Computed values

With r2SCAN with spin–orbit coupling, we obtain for Rb4K2SbAs (space group P-6m2) a valence spin splitting of 74 meV and a conduction spin splitting of 0.00 meV.
With r2SCAN with spin–orbit coupling, we obtain for Tl3Cu3V2S8 (space group C2) a valence spin splitting of 1 meV, a conduction spin splitting of 60 meV and a conduction spin splitting coefficient α of 0.29 eV Å.
With r2SCAN with spin–orbit coupling, we obtain for Sr6N3H2I (space group P-3m1) a valence spin splitting of 0.00 meV, a valence spin splitting coefficient α of 0.00 eV Å, a conduction spin splitting of 0.00 meV and a conduction spin splitting coefficient α of 0.00 eV Å.
Calculations on C6H8N2O2S (space group P-1) with r2SCAN with spin–orbit coupling yield a valence spin splitting of 0.00 meV, a valence spin splitting coefficient α of 0.00 eV Å, a conduction spin splitting of 0.00 meV and a conduction spin splitting coefficient α of 0.00 eV Å.